Q: What does r²SCAN give for LaPd4Ga (Cmmm, #65)?
A: The energy above hull is 0.0 meV/atom, the cohesive energy is 4.70 eV/atom, the states at Fermi level is 0.28 per eV per atom, the unenhanced Sommerfeld coefficient is 4.02 mJ/(mol K²) and the density is 9.67 g/cm³.

Task: estimate the r²SCAN result for Ba3Rh2In4 (C2/m, #12).
Answer: energy above hull 50 meV/atom, cohesive energy 3.47 eV/atom, states at Fermi level 0.66 per eV per atom, unenhanced Sommerfeld coefficient 14.04 mJ/(mol K²) and density 6.67 g/cm³